At the r²SCAN+rVV10 level, Sr2SeAt2 (P-3m1, No. 164) shows an energy above the hull (EAH) of 20 meV per atom, a theoretical density of 5.58 g/cm³ and an E_form (SOC) of -1.848 eV atom⁻¹.

At the r²SCAN+rVV10 level, Ba2SeS (Pmmn) shows an energy above the hull (EAH) of 5 meV per atom, a crystal binding energy relative to isolated atoms of 4.97 eV atom⁻¹ and a theoretical density of 4.66 g/cm³.